Ni<sub>6</sub>Au<sub>2</sub>Sn<sub>4</sub>BiSb in P1
functional: PET-OMat-S (machine-learned potential)
V/N: 18.0 Å^3/atom

NiMn<sub>2</sub>Te<sub>4</sub> in Fd-3m
functional: r2SCAN
EFG asymmetry (Te): 0.00